In the lab, Hg6Cs2S7 (P42nm) shows a band gap of 1.61 eV. At the r²SCAN+rVV10 with independent particles and HSE06's gap, where absorption reaches 1 per μm level, tetragonal Hg₆Cs₂S₇ (P4₂nm) (r2SCAN+rVV10 optimized structure) shows a calculated E_g^opt of 1.58 eV.

At the G0W0 and the Bethe-Salpeter equation, for the lowest exciton, which may be dark or indirect level, NaLuS2 (R-3m) (on the r2SCAN structure) (remark: estimated for the indirect exciton, with the direct one at 4.58 eV) shows a calculated E_g^opt of 3.52 eV.